Computed values

WIr5 (Cmmm) / optB86b-vdW / unit cell volume (Z = 2) 175.0 Å³ / volume per atom 14.59 Å³
WZ aluminum arsenide / DFT-PBE / unit-cell volume (4 atoms) 94.44 Å³
As5 Cs2 Cu4 Rh2 (I4/mmm) / DFT-r2SCAN / cell volume V 571.0 Å³ / number of formula units Z 2
Ba5La3Te8 (R-3m) / r2SCAN+rVV10 / unit-cell volume (hexagonal axes, Z = 3) 1864 Å³
PdAu2In (P4/mmm) / DFT-PBEsol / unit cell volume (Z = 1) 68.11 Å³
Al4 Ir6 Ta1 V1 (I4/mmm) / DFT-PBEsol / unit cell volume (Z = 2) 330.5 Å³ / volume per atom 13.77 Å³
Co3 Mn5 Ni6 (Cm) / DFT-PBEsol (remark: doubtful) / cell volume V (Z = 2) 288.0 Å³
Al1 Ga1 P2 (Cm) / DFT (LDA) / unit-cell volume 317.9 Å³ / number of atoms in the cell 16 / volume per atom 19.87 Å³
Mn2Pd2Ni3 (C2/m) / PET-OMat-S (machine-learned potential) / cell volume 182.4 Å³ / number of atoms in the cell 14 / volume per atom 13.03 Å³
Gd1 N4 Nb1 V1 (Amm2) / DFT-r2SCAN / unit-cell volume 311.4 Å³ / number of atoms in the cell 28 / volume per atom 11.12 Å³
Sn2GeS6 (P-3m1) / vdW-DF3-opt1 / unit cell volume 194.0 Å³ / number of formula units Z 1
Ag1 Si1 Y1 (Pnma) / DFT-r2SCAN / cell volume V 240.6 Å³ / number of formula units Z 4 / volume per atom 20.05 Å³
Fe1 Hf2 Si1 (Amm2) / DFT-PBEsol / cell volume (Z = 2) 129.9 Å³
Ge1 V1 Zr1 (P4/nmm) / DFT-PBEsol / volume of the unit cell 98.59 Å³ / number of atoms in the cell 6
VCr3 (Fm-3m) / DFT-PBEsol / unit-cell volume (Z = 4) 183.9 Å³
ICl (iodine chloride) (P21/c) / PET-MAD (a learned potential that was trained on r2SCAN), at its own relaxed structure and not DFT's / unit cell volume 587.7 Å³ / number of atoms in the cell 16 / volume per atom 36.73 Å³